At the r²SCAN level, Ag₂RuF₆ [P4₂/mnm, No. 136] (remark: has imaginary modes) shows a most negative vibrational frequency of the lattice of -40 cm⁻¹, a highest phonon frequency ω_max of 610 cm⁻¹ and a maximum longitudinal phonon frequency at the Gamma point of 609 cm⁻¹.
At the r²SCAN+U+rVV10 level, K₃CaCr₂Cl₉ [P3̄m1, No. 164] shows a net magnetic moment μ of 0.53 μB per atom.
At the r²SCAN level, CaZnGe₂O₆ [C2/c, No. 15] shows a highest phonon frequency ω_max of 892 cm⁻¹, a maximum longitudinal phonon frequency at the Gamma point of 892 cm⁻¹, a centroid of the phonon DOS of 381 cm⁻¹, a Debye temperature from the first moment of the phonon density of states of 731 K, a maximum phonon gap of 182 cm⁻¹ and a vibrational zero-point energy of 70.9 meV atom⁻¹.
At the r²SCAN+rVV10 with HSE06 band edges level, the interface between Ni (111) and LiYF₄ (101) shows a φBn of 4.34 eV.